First-principles data

Crystal, Symmetry, Case, Method, Remark, Result
CdZnS2, P-4m2, "+1.6% biaxial strain in the (110) plane, other dimensions held", PBEsol, doubtful, static dielectric constant 10.1
SnSi₂O₆, C2/c, -, r²SCAN, -, rigidity modulus 66.0 GPa; elastic modulus (E) 165 GPa; Poisson's ratio σ 0.25; density 4.12 g/cm3; bulk modulus of elasticity 108 GPa; universal anisotropy index (5G_V/G_R + K_V/K_R − 6) 0.28